When SrPbZn2O2S2 (space group P3m1) (+2.4% uniaxial strain along [11-20]) is calculated with r²SCAN+rVV10, the calculated smallest direct gap is 2.655 eV.

We ran r²SCAN on perovskite SnBaO$_3$ (T = 600 K) and found that its frequency below which heat is carried in 100 nm grains (50%) is 134 cm-1 and its frequency below which heat is carried in 100 nm grains (90%) is 310 cm-1.

We ran r²SCAN+U on VZnTl$_2$F$_6$ (space group #225) and found that its field gradient Vzz (Tl) is 0.00 ×10²¹ V/m², its field gradient Vzz (Zn) is 0.00 ×10²¹ V/m², its field gradient Vzz (V) is 0.00 ×10²¹ V/m², its field gradient Vzz (F) is 8.12 ×10²¹ V/m² and its field gradient's asymmetry (F) is 0.00.

We ran r²SCAN on InNi$_2$Y$_2$ (space group #65) and found that its states at the Fermi level per eV per atom of its element (Y 4d) is 0.48, its states at the Fermi level per eV per atom of its element (Ni 3d) is 0.41, its states at the Fermi level per eV per atom of its element (In 5s) is 0.041 and its states at the Fermi level per eV per atom of its element (In 5p) is 0.44.

We ran r²SCAN on SrGeF$_6$ (space group #225) ((111) biaxial strain, ε = -2.4%) and found that its lowest optical phonon at the zone centre (negative if imaginary) is -45.29 cm⁻¹, its mean electronic relative permittivity is 1.799, its long-wavelength refractive index (mean over directions) is 1.341 and its birefringence (extraordinary less ordinary index) is 0.009.

When MgZnGeO4 (space group Imma) is calculated with r²SCAN, the field gradient Vzz (Mg) is 0.98 ×10²¹ V/m², the field gradient's asymmetry (Mg) is 0.16, the quadrupole coupling size (Mg) is 4.73 MHz, the highest NQR line (Mg) is 1.41 MHz, the field gradient Vzz (Zn) is 3.23 ×10²¹ V/m² and the field gradient's asymmetry (Zn) is 0.11.

When AuK$_5$P$_2$ (space group #166) is calculated with HSE, the elastic constant C33 is 55.17 GPa, the elastic constant C44 is 5.07 GPa, the Poisson's ratio (Hill average) is 0.317, the longitudinal speed of sound in a polycrystal is 3.318 km/s, the transverse speed of sound in a polycrystal is 1.718 km/s and the elastic Debye temperature is 183.5 K.

When Ga$_2$HgCaCl$_8$ (space group #148) is calculated with r²SCAN+rVV10, the electron mass (in the ab plane) is 2.1 m_e and the electron mass (along c) is 13 m_e.

When GaRh$_5$Zr$_2$ (space group #55) is calculated with r²SCAN, the reflectance (450 nm) is 56 %, the reflectance (550 nm) is 55 %, the reflectance (633 nm) is 53 % and the reflectance (650 nm) is 53 %.

When TiGeAs (space group #129) is calculated with GGA-PBEsol, the volume is 16.2 Å³/atom.

We ran r²SCAN+rVV10 on BiAg$_2$SrSb (space group #129) and found that its quadrupole coupling size (Bi) is 487 MHz, its highest NQR line (Bi) is 81.1 MHz, its field gradient Vzz (Sb) is 5.43 ×10²¹ V/m², its field gradient's asymmetry (Sb) is 0.00, its quadrupole coupling size (Sb) is 71.3 MHz and its highest NQR line (Sb) is 21.4 MHz.

When Ag$_2$ThSr$_2$S$_5$ (space group #12) is calculated with MACE-MPA-0 (machine-learned potential), the lowest optical phonon at the zone centre (negative if imaginary) is 39.39 cm⁻¹.